Calculated properties

Calculations on Li₂(BH₄)(NH₂) [R-3, no. 148] with DFT-r2SCAN yield a vibrational entropy (50 K) of 6 J/(mol K), a vibrational entropy (100 K) of 24 J/(mol K), a vibrational entropy (200 K) of 70 J/(mol K), a vibrational entropy (298 K) of 113 J/(mol K), a vibrational entropy (600 K) of 214 J/(mol K) and a vibrational entropy (1000 K) of 308 J/(mol K). With DFT-r2SCAN, we obtain for KZn4Sb3O12 [R3] a vibrational entropy (50 K) of 26 J/(mol K), a vibrational entropy (100 K) of 102 J/(mol K), a vibrational entropy (200 K) of 262 J/(mol K), a vibrational entropy (298 K) of 400 J/(mol K), a vibrational entropy (600 K) of 698 J/(mol K) and a vibrational entropy (1000 K) of 940 J/(mol K). With r2SCAN+rVV10, we obtain for Bi5Ga3Cl12 [R-3c] a vibrational entropy (50 K) of 206 J/(mol K), a vibrational entropy (100 K) of 414 J/(mol K), a vibrational entropy (200 K) of 694 J/(mol K), a vibrational entropy (298 K) of 876 J/(mol K), a vibrational entropy (600 K) of 1212 J/(mol K) and a vibrational entropy (1000 K) of 1464 J/(mol K). Calculations on BaAg₂SnF₈ [P2/m, no. 10] with DFT-r2SCAN yield a vibrational entropy (50 K) of 60 J/(mol K), a vibrational entropy (100 K) of 148 J/(mol K), a vibrational entropy (200 K) of 288 J/(mol K), a vibrational entropy (298 K) of 389 J/(mol K), a vibrational entropy (600 K) of 584 J/(mol K) and a vibrational entropy (1000 K) of 734 J/(mol K). With r2SCAN+rVV10, we obtain for BaCaCdSb₂ [Cmc2₁, no. 36] a vibrational entropy (50 K) of 38.5 J/(mol K), a vibrational entropy (100 K) of 96.5 J/(mol K), a vibrational entropy (200 K) of 173.0 J/(mol K), a vibrational entropy (298 K) of 221.0 J/(mol K), a vibrational entropy (600 K) of 307.0 J/(mol K) and a vibrational entropy (1000 K) of 370.5 J/(mol K). With DFT-r2SCAN, we obtain for ErAgW₂O₈ [C2/m, no. 12] a vibrational entropy (50 K) of 31 J/(mol K), a vibrational entropy (100 K) of 86 J/(mol K), a vibrational entropy (200 K) of 188 J/(mol K), a vibrational entropy (298 K) of 271 J/(mol K), a vibrational entropy (600 K) of 449 J/(mol K) and a vibrational entropy (1000 K) of 593 J/(mol K). Calculations on ZrVO₄F [C2/m, no. 12] with DFT-r2SCAN yield a vibrational entropy (50 K) of 8.4 J/(mol K), a vibrational entropy (100 K) of 33.6 J/(mol K), a vibrational entropy (200 K) of 89.6 J/(mol K), a vibrational entropy (298 K) of 137.2 J/(mol K), a vibrational entropy (600 K) of 239.4 J/(mol K) and a vibrational entropy (1000 K) of 323.4 J/(mol K). With DFT-r2SCAN, we obtain for Ba₂MoO₃F₄ [Cc, no. 9] a vibrational entropy (50 K) of 29 J/(mol K), a vibrational entropy (100 K) of 88 J/(mol K), a vibrational entropy (200 K) of 194 J/(mol K), a vibrational entropy (298 K) of 272 J/(mol K), a vibrational entropy (600 K) of 429 J/(mol K) and a vibrational entropy (1000 K) of 552 J/(mol K). Calculations on MgHfN₂ [R-3m, no. 166] with DFT-r2SCAN yield a vibrational entropy (50 K) of 4.0 J/(mol K), a vibrational entropy (100 K) of 16.0 J/(mol K), a vibrational entropy (200 K) of 45.6 J/(mol K), a vibrational entropy (298 K) of 72.4 J/(mol K), a vibrational entropy (600 K) of 132.4 J/(mol K) and a vibrational entropy (1000 K) of 180.8 J/(mol K). Calculations on Sb₄Se₃S₃ [Pmc2₁, no. 26] with r2SCAN+rVV10 yield a vibrational entropy (50 K) of 65 J/(mol K), a vibrational entropy (100 K) of 162 J/(mol K), a vibrational entropy (200 K) of 303 J/(mol K), a vibrational entropy (298 K) of 396 J/(mol K), a vibrational entropy (600 K) of 566 J/(mol K) and a vibrational entropy (1000 K) of 692 J/(mol K). Calculations on Y₃Mg₇Ru [P6₃/mmc, no. 194] with DFT-r2SCAN yield a vibrational entropy (50 K) of 35 J/(mol K), a vibrational entropy (100 K) of 125 J/(mol K), a vibrational entropy (200 K) of 275 J/(mol K), a vibrational entropy (298 K) of 376 J/(mol K), a vibrational entropy (600 K) of 562 J/(mol K) and a vibrational entropy (1000 K) of 702 J/(mol K). Calculations on C₆H₈MnN₁₀O₂ [Aea2, no. 41] with r2SCAN+rVV10 yield a vibrational entropy (50 K) of 30 J/(mol K), a vibrational entropy (100 K) of 94 J/(mol K), a vibrational entropy (200 K) of 213 J/(mol K), a vibrational entropy (298 K) of 313 J/(mol K), a vibrational entropy (600 K) of 564 J/(mol K) and a vibrational entropy (1000 K) of 818 J/(mol K). With r2SCAN+U, we obtain for Ba₅Sm₈Mn₄O₂₁ [I4/m, no. 87] a vibrational entropy (50 K) of 91 J/(mol K), a vibrational entropy (100 K) of 296 J/(mol K), a vibrational entropy (200 K) of 688 J/(mol K), a vibrational entropy (298 K) of 992 J/(mol K), a vibrational entropy (600 K) of 1600 J/(mol K) and a vibrational entropy (1000 K) of 2071 J/(mol K). With DFT-r2SCAN, we obtain for LiP₅ [Pna2₁, no. 33] a vibrational entropy (50 K) of 11.4 J/(mol K), a vibrational entropy (100 K) of 38.4 J/(mol K), a vibrational entropy (200 K) of 94.8 J/(mol K), a vibrational entropy (298 K) of 141.0 J/(mol K), a vibrational entropy (600 K) of 236.4 J/(mol K) and a vibrational entropy (1000 K) of 310.2 J/(mol K). With DFT-r2SCAN, we obtain for BaBiMgF₇ [P2₁/c, no. 14] a vibrational entropy (50 K) of 34 J/(mol K), a vibrational entropy (100 K) of 94 J/(mol K), a vibrational entropy (200 K) of 203 J/(mol K), a vibrational entropy (298 K) of 286 J/(mol K), a vibrational entropy (600 K) of 449 J/(mol K) and a vibrational entropy (1000 K) of 573 J/(mol K). Calculations on CoSb₂O₆ [P-31m, no. 162] with r2SCAN+U yield a vibrational entropy (50 K) of 8.1 J/(mol K), a vibrational entropy (100 K) of 35.1 J/(mol K), a vibrational entropy (200 K) of 98.1 J/(mol K), a vibrational entropy (298 K) of 155.7 J/(mol K), a vibrational entropy (600 K) of 286.2 J/(mol K) and a vibrational entropy (1000 K) of 395.1 J/(mol K). Calculations on Zn₂PdF₆ [P-31m, no. 162] with DFT-r2SCAN yield a vibrational entropy (50 K) of 16.2 J/(mol K), a vibrational entropy (100 K) of 61.2 J/(mol K), a vibrational entropy (200 K) of 153.9 J/(mol K), a vibrational entropy (298 K) of 226.8 J/(mol K), a vibrational entropy (600 K) of 372.6 J/(mol K) and a vibrational entropy (1000 K) of 484.2 J/(mol K). Calculations on Li₂Ni₃AsO₈ [R-3, no. 148] with r2SCAN+U yield a vibrational entropy (50 K) of 6 J/(mol K), a vibrational entropy (100 K) of 28 J/(mol K), a vibrational entropy (200 K) of 105 J/(mol K), a vibrational entropy (298 K) of 189 J/(mol K), a vibrational entropy (600 K) of 389 J/(mol K) and a vibrational entropy (1000 K) of 556 J/(mol K). Calculations on Ba₄SrS₅ [Immm, no. 71] with r2SCAN+rVV10 yield a vibrational entropy (50 K) of 48 J/(mol K), a vibrational entropy (100 K) of 144 J/(mol K), a vibrational entropy (200 K) of 287 J/(mol K), a vibrational entropy (298 K) of 381 J/(mol K), a vibrational entropy (600 K) of 551 J/(mol K) and a vibrational entropy (1000 K) of 678 J/(mol K). With DFT-r2SCAN, we obtain for Ag₂Zn₂TeO₆ [C2/m, no. 12] a vibrational entropy (50 K) of 34 J/(mol K), a vibrational entropy (100 K) of 89 J/(mol K), a vibrational entropy (200 K) of 187 J/(mol K), a vibrational entropy (298 K) of 267 J/(mol K), a vibrational entropy (600 K) of 436 J/(mol K) and a vibrational entropy (1000 K) of 570 J/(mol K). With DFT-r2SCAN, we obtain for rhombohedral NdOF [R-3m] a vibrational entropy (50 K) of 4.2 J/(mol K), a vibrational entropy (100 K) of 17.7 J/(mol K), a vibrational entropy (200 K) of 46.8 J/(mol K), a vibrational entropy (298 K) of 70.2 J/(mol K), a vibrational entropy (600 K) of 118.2 J/(mol K) and a vibrational entropy (1000 K) of 155.4 J/(mol K). Calculations on CeRhAs [Pnma, no. 62] with DFT-r2SCAN yield a vibrational entropy (50 K) of 19.8 J/(mol K), a vibrational entropy (100 K) of 50.7 J/(mol K), a vibrational entropy (200 K) of 94.8 J/(mol K), a vibrational entropy (298 K) of 123.0 J/(mol K), a vibrational entropy (600 K) of 174.0 J/(mol K) and a vibrational entropy (1000 K) of 212.1 J/(mol K). Calculations on CsNaS [P4/nmm, no. 129] with r2SCAN+rVV10 yield a vibrational entropy (50 K) of 20.7 J/(mol K), a vibrational entropy (100 K) of 50.7 J/(mol K), a vibrational entropy (200 K) of 93.9 J/(mol K), a vibrational entropy (298 K) of 121.8 J/(mol K), a vibrational entropy (600 K) of 173.1 J/(mol K) and a vibrational entropy (1000 K) of 210.9 J/(mol K). With r2SCAN+rVV10, we obtain for CrH₂C₄PO₄ [Cmce, no. 64] a vibrational entropy (50 K) of 29 J/(mol K), a vibrational entropy (100 K) of 77 J/(mol K), a vibrational entropy (200 K) of 155 J/(mol K), a vibrational entropy (298 K) of 221 J/(mol K), a vibrational entropy (600 K) of 368 J/(mol K) and a vibrational entropy (1000 K) of 496 J/(mol K).